Computed values

Task: estimate the r²SCANh result for monoclinic Ca7(CN2)3F8 (C2/m).
Answer: conventional cell volume (Z = 2) 674.4 Å³

Q: What does DFT-LDA give for tetragonal Mg2Cd3S5 (I-4m2)?
A: The volume of the unit cell (20 atoms) is 460.1 Å³.

Q: What does DFT-LDA give for monoclinic Pb2ZnO2Br2 (C2/m)?
A: The conventional cell volume is 281.9 Å³ and the number of atoms in the cell is 14.

Q: What does GGA-PBE give for cinnabar-type HgTe?
A: The unit cell volume is 198.8 Å³, the number of formula units Z is 3 and the volume per atom is 33.14 Å³.

Task: estimate the r2SCAN meta-GGA result for Sc2Ge2O7 (Fd-3m).
Answer: unit cell volume 887.0 Å³ and number of atoms in the cell 88

Q: What does HSE06 hybrid DFT give for Li2SrSe2 (P-3m1)?
A: The volume of the unit cell is 115.5 Å³, the number of atoms in the cell is 5 and the volume per atom is 23.09 Å³.

Task: estimate the r2SCAN meta-GGA result for monoclinic Rb3InSi5O12(OH)2 (Cc).
Answer: cell volume (Z = 4) 1430 Å³ and volume per atom 14.30 Å³

Task: estimate the GGA-PBE result for LiMg2 (R32).
Answer: cell volume V (hexagonal axes, 18 atoms) 389.9 Å³ and volume per atom 21.66 Å³

Q: What does GGA-PBEsol give for rhombohedral MgPbPAs (R3m)?
A: The unit cell volume (hexagonal axes, Z = 3) is 331.2 Å³ and the volume per atom is 27.60 Å³.

Q: What does GGA-PBEsol give for tetragonal Be12Ta (I4/mmm)?
A: The unit cell volume is 222.0 Å³ and the number of atoms in the cell is 26.

Q: What does AM05 give for rhombohedral C (R-3)?
A: The unit cell volume (hexagonal axes) is 132.5 Å³ and the number of atoms in the cell is 24.

Task: estimate the MACE-MPA-0 (machine-learned potential) result for monoclinic HfZr2Ti3N6 (Cm).
Answer: volume of the conventional unit cell (24 atoms) 260.7 Å³

Q: What does r²SCAN+rVV10 give for BiSn3Se4Br (Cm)?
A: The cell volume (18 atoms) is 536.4 Å³ and the volume per atom is 29.80 Å³.

Task: estimate the DFT-LDA result for 2H-WSe2.
Answer: unit cell volume 116.7 Å³, number of atoms in the cell 6 and volume per atom 19.46 Å³

Task: estimate the r²SCAN+rVV10 result for cubic UB12 (Fm-3m).
Answer: unit-cell volume (52 atoms) 411.8 Å³

Q: What does HSE06 hybrid DFT give for Co2SiGe2 (P-3m1)?
A: The unit-cell volume is 63.01 Å³, the number of atoms in the cell is 5 and the volume per atom is 12.60 Å³.

Q: What does MACE-MPA-0 (machine-learned potential) give for defect chalcopyrite CdAl2S4?
A: The unit cell volume is 324.7 Å³ and the number of formula units Z is 2.

Q: What does PET-OMAD-S (machine-learned potential) give for orthorhombic MgCd2S2Te (Imm2)?
A: The unit cell volume (12 atoms) is 323.5 Å³ and the volume per atom is 26.96 Å³.

Task: estimate the GGA-PBE result for Cs2Pt3S4 (Fmmm).
Answer: unit cell volume 1032 Å³ and number of atoms in the cell 36

Q: What does r²SCAN+rVV10 give for orthorhombic K2TlCuCl4 (Cmcm)?
A: The conventional cell volume is 887.0 Å³, the number of formula units Z is 4 and the volume per atom is 27.72 Å³.

Q: What does r2SCAN meta-GGA give for orthorhombic NpO3 (Pnma)?
A: The conventional cell volume (Z = 4) is 273.0 Å³ and the volume per atom is 17.06 Å³.

Task: estimate the r²SCAN+rVV10 result for hexagonal Co5Ni (P-62m).
Answer: unit cell volume (Z = 1) 62.98 Å³ and volume per atom 10.50 Å³

Q: What does SevenNet-l3i5 (machine-learned potential) give for Th2S3-type Ti2O3 (Pnma)?
A: The volume of the unit cell is 184.0 Å³ and the number of formula units Z is 4.

Task: estimate the GGA-PBE result for BaPbF2Cl2 (R-3m).
Answer: conventional cell volume (hexagonal axes) 484.2 Å³, number of atoms in the cell 18 and volume per atom 26.90 Å³